crystal, method, result
Pt2Ge3(100) on top of hexagonal cadmium sulfide (10-10), r2SCAN+rVV10, smallest cross-interface atomic separation 2.36 Å
Fm-3m Rb2S(111) on P3221 SiO2(10-10), r2SCAN+rVV10, smallest cross-interface atomic separation 2.14 Å
yttrium oxyfluoride (0001) on top of silicon(111), r2SCAN+rVV10, smallest cross-interface atomic separation 3.34 Å
YZn(111) on top of tin disulfide (0001), r2SCAN+rVV10, smallest cross-interface atomic separation 2.34 Å; dipole potential step across the interface -2.82 eV
Fm-3m Al(110) on I-42d CuInS2(110), r2SCAN+rVV10, smallest cross-interface atomic separation 2.26 Å; dipole potential step across the interface -1.01 eV
P41212 SiO2(001) on C2/c LaNbO4(110), r2SCAN+rVV10, smallest cross-interface atomic separation 1.64 Å
zirconium disilicide (010) on top of rubidium hexachloroplumbate (100), r2SCAN+rVV10, smallest cross-interface atomic separation 2.42 Å
Cmcm VB(010) on F-43m ScPdSb(110), r2SCAN+rVV10, smallest cross-interface atomic separation 2.49 Å; dipole potential step across the interface -0.44 eV
platinum(100) on top of iron diarsenide (101), r2SCAN+rVV10, smallest cross-interface atomic separation 2.34 Å; dipole potential step across the interface 0.95 eV
nickel monoaluminide (111) on top of bismuth telluride (0001), r2SCAN+rVV10, smallest cross-interface atomic separation 2.42 Å
LaMg2(110) on top of bismuth orthosilicate (110), r2SCAN+rVV10, smallest cross-interface atomic separation 1.90 Å; dipole potential step across the interface -0.67 eV
"sodium(110) on top of LiPd(10-10), fit 2", r2SCAN+rVV10, smallest cross-interface atomic separation 2.73 Å
SiC2N4(100) on top of Ba2ZrO4(001), r2SCAN+rVV10, smallest cross-interface atomic separation 1.58 Å
platinum(111) on top of Na4OI2(001), r2SCAN+rVV10, smallest cross-interface atomic separation 2.77 Å; dipole potential step across the interface 1.89 eV
bcc tungsten(100) on top of Ba4As2O(001), r2SCAN+rVV10, smallest cross-interface atomic separation 2.60 Å; dipole potential step across the interface 1.98 eV
zirconium dihydride (101) on top of hexagonal boron nitride (0001), r2SCAN+rVV10, smallest cross-interface atomic separation 2.97 Å; dipole potential step across the interface 0.461 eV